Computed values

Q: What does r2SCAN+rVV10 give for Sr2Te2S5 in P-1?
A: The elastic constant (C44) is 14.5 GPa, the elastic constant (C55) is 14.9 GPa, the elastic constant (C66) is 23.1 GPa, the elastic constant (C14) is 4.3 GPa, the elastic constant (C15) is 10.7 GPa and the elastic constant (C16) is -2.6 GPa.

Task: estimate the r2SCAN result for Mg3N4SnSr in Cm.
Answer: elastic constant (C44) 53.0 GPa, elastic constant (C55) 78.3 GPa, elastic constant (C66) 48.8 GPa, elastic constant (C15) 16.8 GPa, elastic constant (C25) -2.5 GPa and elastic constant (C35) 2.2 GPa

Q: What does r2SCAN give for Ag5Se2F in Cm (remark: elastically unstable)?
A: The elastic constant (C44) is -3.4 GPa, the elastic constant (C55) is 23.0 GPa, the elastic constant (C66) is 15.2 GPa, the elastic constant (C15) is 10.3 GPa, the elastic constant (C25) is -9.9 GPa and the elastic constant (C35) is 7.9 GPa.

Task: estimate the r2SCAN result for Al2Ni3Pt4 in C2/m.
Answer: elastic constant (C46) -6.7 GPa

Q: What does r2SCAN give for potassium nickel(IV) periodate in P312?
A: The elastic constant (C11) is 191 GPa, the elastic constant (C12) is 72.9 GPa, the elastic constant (C13) is 22.6 GPa, the elastic constant (C33) is 59.4 GPa, the elastic constant (C44) is 17.2 GPa and the elastic constant (C15) is -6.4 GPa.

Q: What does r2SCAN+rVV10 and r2SCAN give for ordered Ba0.5Sr0.5As in P-62m?
A: The elastic constant (C11) is 68.9 GPa, the elastic constant (C12) is 33.1 GPa, the elastic constant (C13) is 25.0 GPa, the elastic constant (C33) is 63.1 GPa and the elastic constant (C44) is 22.1 GPa.

Q: What does r2SCAN+rVV10 give for MgNi2Bi4 in Cmcm?
A: The elastic constant (C11) is 104 GPa, the elastic constant (C12) is 23.5 GPa, the elastic constant (C13) is 21.8 GPa, the elastic constant (C22) is 102 GPa, the elastic constant (C23) is 21.6 GPa and the elastic constant (C33) is 56.1 GPa.

Task: estimate the r2SCAN result for ordered Sr0.25Ca0.75SnO3 in Pm.
Answer: elastic constant (C44) 98.1 GPa, elastic constant (C55) 88.8 GPa, elastic constant (C66) 82.0 GPa, elastic constant (C15) -4.0 GPa, elastic constant (C25) -0.3 GPa and elastic constant (C35) -1.5 GPa

Task: estimate the r2SCAN+rVV10 result for BaCr2Se4 in Pmmn.
Answer: elastic constant (C44) 20.7 GPa, elastic constant (C55) 32.7 GPa and elastic constant (C66) 15.2 GPa

Task: estimate the r2SCAN+rVV10 result for C4H4O5N in P-1.
Answer: elastic constant (C45) 2.4 GPa, elastic constant (C46) -1.0 GPa and elastic constant (C56) -1.2 GPa

Task: estimate the r2SCAN result for As3Ca4La2O2 in I4/mmm.
Answer: elastic constant (C11) 119 GPa, elastic constant (C12) 58.1 GPa, elastic constant (C13) 30.8 GPa, elastic constant (C33) 141 GPa, elastic constant (C44) 34.8 GPa and elastic constant (C66) 62.3 GPa

Q: What does r2SCAN give for P3V in Imm2?
A: The elastic constant (C44) is 138 GPa, the elastic constant (C55) is 153 GPa and the elastic constant (C66) is 77.9 GPa.

Task: estimate the r2SCAN result for GaMgNiSc in F-43m.
Answer: elastic constant (C11) 119 GPa, elastic constant (C12) 77.1 GPa and elastic constant (C44) 69.1 GPa

Q: What does r2SCAN+U give for O9Sr3V2Zr in C2?
A: The elastic constant (C46) is 7.8 GPa.

Q: What does r2SCAN+U give for CoEr2O14S2Te2 in P-1?
A: The elastic constant (C45) is 3.5 GPa, the elastic constant (C46) is -4.0 GPa and the elastic constant (C56) is 7.2 GPa.

Task: estimate the r2SCAN result for Ba2O7Si2Zn in C2/c.
Answer: elastic constant (C46) -9.3 GPa